Calculated properties

HfMoN2 (Pnma)
functional: r2SCAN meta-GGA
unit cell volume: 173.4 Å³
number of atoms in the cell: 16
volume per atom: 10.84 Å³

K2NaFeF6 (Fm-3m)
functional: r2SCAN+U
unit cell volume: 570.4 Å³
number of atoms in the cell: 40

MgLa2Co2 (C2/m, monoclinic)
functional: PET-OMat-S (machine-learned potential)
unit cell volume: 221.5 Å³
number of formula units Z: 2
volume per atom: 22.15 Å³

IrCuAl2 (P4/mmm)
functional: DFT-LDA
unit cell volume: 51.32 Å³
number of atoms in the cell: 4
volume per atom: 12.83 Å³

Sr3PbTi2O9 (P-3m1, trigonal)
functional: DFT (PBEsol)
unit cell volume: 192.6 Å³
number of atoms in the cell: 15

MgZr3Co8 (R3m, rhombohedral)
functional: r2SCAN meta-GGA
unit cell volume (hexagonal axes, 36 atoms): 493.2 Å³

KNaTe (Pnma, orthorhombic)
functional: DFT (PBE)
unit cell volume (Z = 4): 418.1 Å³

Zr3RhO (Cmcm, orthorhombic)
functional: DFT (PBEsol)
unit cell volume (20 atoms): 326.4 Å³

KTlHgSnTe4 (I222)
functional: HSE06 hybrid DFT
unit cell volume (16 atoms): 551.2 Å³
volume per atom: 34.45 Å³

Ga2PAs (P3m1)
functional: GFN1-xTB (tight binding)
unit cell volume: 185.9 Å³
number of atoms in the cell: 8
volume per atom: 23.24 Å³

MnTlAl2 (I4/mmm, tetragonal)
functional: PET-OMat-S (machine-learned potential)
remark: not the ground state
unit cell volume: 137.5 Å³
number of atoms in the cell: 8
volume per atom: 17.19 Å³

V2OBr2 (I4/mmm)
functional: r2SCAN+U
unit cell volume (10 atoms): 214.2 Å³